{"compound": "Au4Si", "space_group": "C2221", "method": "DFT-r2SCAN", "elastic constant (C11) [GPa]": 113, "elastic constant (C12) [GPa]": 101, "elastic constant (C13) [GPa]": 93.7, "elastic constant (C22) [GPa]": 224, "elastic constant (C23) [GPa]": 119, "elastic constant (C33) [GPa]": 222}
{"compound": "Ag5AsSe4", "space_group": "P1", "method": "r2SCAN+rVV10", "elastic constant (C45) [GPa]": 2.8, "elastic constant (C46) [GPa]": 4.2, "elastic constant (C56) [GPa]": -1.7}
{"compound": "Sr3P14", "space_group": "P21/c", "method": "DFT-r2SCAN", "elastic constant (C46) [GPa]": 1.6}
{"compound": "BaRh2Cu", "space_group": "R-3m", "method": "DFT-r2SCAN", "elastic constant (C11) [GPa]": 207, "elastic constant (C12) [GPa]": 77.1, "elastic constant (C13) [GPa]": 23.4, "elastic constant (C33) [GPa]": 120, "elastic constant (C44) [GPa]": 10.0, "elastic constant (C14) [GPa]": 2.1}
{"compound": "Ti2S", "space_group": "Pnma", "method": "DFT-r2SCAN", "elastic constant (C11) [GPa]": 273, "elastic constant (C12) [GPa]": 125, "elastic constant (C13) [GPa]": 31.4, "elastic constant (C22) [GPa]": 267, "elastic constant (C23) [GPa]": 119, "elastic constant (C33) [GPa]": 223}
{"compound": "La4Bi2AsP", "space_group": "P2/m", "method": "r2SCAN+rVV10", "elastic constant (C44) [GPa]": 52.0, "elastic constant (C55) [GPa]": 51.7, "elastic constant (C66) [GPa]": 36.2, "elastic constant (C15) [GPa]": -17.6, "elastic constant (C25) [GPa]": 17.8, "elastic constant (C35) [GPa]": 0.1}
{"compound": "Ba2Ag(BO3)2", "space_group": "C2/m", "method": "DFT-r2SCAN", "elastic constant (C46) [GPa]": -3.1}
{"compound": "GeVMoO6", "space_group": "Pc", "method": "r2SCAN+U and HSE06", "elastic constant (C11) [GPa]": 323, "elastic constant (C12) [GPa]": 202, "elastic constant (C13) [GPa]": 178, "elastic constant (C22) [GPa]": 320, "elastic constant (C23) [GPa]": 177, "elastic constant (C33) [GPa]": 455}
{"compound": "C2H8B2F6LiNO", "space_group": "Cmcm", "method": "r2SCAN+rVV10", "elastic constant (C44) [GPa]": 13.0, "elastic constant (C55) [GPa]": 12.5, "elastic constant (C66) [GPa]": 10.7}
{"compound": "PdAu6Zn5", "space_group": "Cmmm", "method": "DFT-r2SCAN", "elastic constant (C44) [GPa]": 32.0, "elastic constant (C55) [GPa]": 54.3, "elastic constant (C66) [GPa]": 12.8}
{"compound": "NbV3Mo2", "space_group": "P4/mmm", "method": "DFT-r2SCAN", "elastic constant (C11) [GPa]": 332, "elastic constant (C12) [GPa]": 161, "elastic constant (C13) [GPa]": 155, "elastic constant (C33) [GPa]": 303, "elastic constant (C44) [GPa]": 18.1, "elastic constant (C66) [GPa]": 14.6}
{"compound": "Cu2ScO4", "space_group": "C2/c", "method": "DFT-r2SCAN", "elastic constant (C11) [GPa]": 279, "elastic constant (C12) [GPa]": 121, "elastic constant (C13) [GPa]": 148, "elastic constant (C22) [GPa]": 371, "elastic constant (C23) [GPa]": 118, "elastic constant (C33) [GPa]": 265}